{"formula": "face-centered cubic sodium", "xc": "EAM (force field)", "energy relative to the bcc structure [meV/atom]": -3.23}